TaMnO2N (Cc) / HSE06 / calculated VBM–CBM gap: 2.75 eV